Computed values

N_S in bismuthinite (Bi2S3) (#62) (growth environment most conducive to this defect, lattice site 4c (0.21, 0.25, 0.31)) was studied in r²SCAN+rVV10 with HSE06 band edges, where its formation energy in the +3 charge state with the Fermi level at the valence band maximum equals 0.70 eV, its formation energy in the +2 charge state with the Fermi level at the valence band maximum equals 1.45 eV, its formation energy in the +1 charge state with the Fermi level at the valence band maximum equals 2.22 eV, its formation energy in the 0 charge state with the Fermi level at the valence band maximum equals 3.39 eV and its formation energy in the -1 charge state with the Fermi level at the valence band maximum equals 3.89 eV.
Within r²SCAN, Zr2VPd (#123) is found to have a reflectance (λ = 450 nm) of 47 %, a reflectance (λ = 550 nm) of 57 %, a reflectance (λ = 633 nm) of 57 % and a reflectance (λ = 650 nm) of 57 %.
Within HSE06+BSE, CuBC4N4 (#215) (+1% (110) biaxial strain) is found to have a binding energy of the lowest Q = 0 exciton of 1.619 eV, a lowest dipole-allowed exciton energy of 3.337 eV and a n_BSE(589 nm) of 1.921.
Within r²SCAN+rVV10 with HSE06 band edges, Ge2Sb2Te5(0001) with a hexagonal BN(0001) overlayer is found to have a valence-band edge of BN above that of Ge2Sb2Te5 of -1.91 eV and a conduction-band edge of BN above that of Ge2Sb2Te5 of 3.27 eV.
In2Se3 (#164) was studied in r²SCAN and r²SCAN+rVV10 (remark: has imaginary modes), where its high-frequency dielectric constant equals 8.85, its refraction index equals 2.97, its Δn equals 0.450, its normal-incidence reflectivity from ε∞ equals 0.247, its clamped-ion polarisability equals 22.3 Å³ per formula unit and its largest ωLO among the polar modes equals 215 cm-1. Measurements on In2Se3 (phase not stated) find an electronic permittivity of 9.53.
Ga_Ca in Ca3Ga2N4 (#15) (Wyck. 4e, frac. coords 0 0.1 0.25, defect's lowest-energy growth limit) was studied in r²SCAN with HSE06 band edges, where its defect formation enthalpy with the Fermi energy at midgap equals 2.15 eV.
Within r²SCAN+rVV10, a-(SnO2)0.73(ZrO2)0.27 (remark: a learned potential made the glass; this method failed its lab check; its conductivities tend to be low) is found to have an Allen–Feldman (AF) thermal conductivity at room temperature of 0.835 W/(m·K) and a thermal diffusivity (300 K) of 0.347 mm²/s.
Pt5GeSb (#123) was studied in r²SCAN, where its resistivity–mean free path product along the worst axis equals 22.0 ×10⁻¹⁶ Ω m².
K6MgO4 (P63mc) was studied in r²SCAN, where its electron Fröhlich coupling constant equals 2.96, its polaron binding energy E_pol (electron) equals 142 meV, its electron polaron mass equals 1.1 m_e, its αh equals 7.42 and its mean energy of the longitudinal polar phonons equals 46 meV.
VS2I2 (P-1) was studied in r²SCAN+rVV10 shifted to the HSE06 gap, where its principal index of refraction at λ = 589 nm with vibration direction 21° from c equals 2.72, its refractive index for 589 nm light polarised at an angle of 31° to the b-axis equals 2.98 and its refractive index at 589 nm in a direction 60° from the a axis equals 3.45.
Ca2Cu15Zn2 (R-3m) was studied in r²SCAN, where its number of electrons in occupied 3d states per Cu atom equals 9.8, its occupied Cu 3d band center relative to the Fermi level equals -3.12 eV, its number of electrons in occupied 3d states per Zn atom equals 10 and its occupied Zn 3d band center relative to the Fermi level equals -7.73 eV.
the (0 0 1) Ca13Al14 surface (#12) (2 Ca termination above Al) was studied in r²SCAN, where its electron work function equals 2.91 eV.